Formula	Space group	Theory	net magnetization [μB/atom]
Ba2CuIrN2	P42/mnm, #136	DFT (r2SCAN)	0.00